Computed values

MnGa4 (space group Im-3m) | r2SCAN meta-GGA | cell volume: 172.7 Å³ | number of formula units Z: 2
Pd₉InSn₂ (space group #164) | PET-OMat-S (machine-learned potential) | unit cell volume: 197.6 Å³ | number of atoms in the cell: 12